Simulation summary

* MnTiN2 (space group I41/amd): r2SCAN + SOC orbital moments (spins along c, Ti) -0.005 μB, orbital moments (spins along a, Ti) -0.003 μB
* Mn2RhSi (space group I-4m2): r2SCAN + SOC orbital moments (spins along b, Rh) 0.012 μB
* Ag3CuF8 (space group C222): r2SCAN + SOC orbital moments (spins along [1 0.01 0], Cu) 0.039 μB, orbital moments (spins along c, Cu) 0.038 μB
* Ti2FeRh (space group P4/mmm): r2SCAN + SOC orbital moments (spins along c, Ti) -0.008 μB, orbital moments (spins along c, Rh) 0.005 μB